DFT results

monoclinic RbNiRhS₃ (space group P2₁/m, no. 11) by r²SCAN shifted to the HSE06 gap => theoretical absorption onset relative to the band gap 0.33 eV, direct absorption onset at α = 10 μm⁻¹ 2.25 eV, optical absorption coefficient for vertical transitions at a wavelength of 589 nm 3.3 per μm, ideal solar cell efficiency η (thickness L = 0.5 μm, direct absorption) 17.0 %